DFT results

formula & symmetry & theory & V/N [A^3/atom] \\
\hline
Al$_{2}$C$_{3}$Ta$_{5}$ & R$\bar{3}$m, No. 166 & r2SCAN & 13.7 \\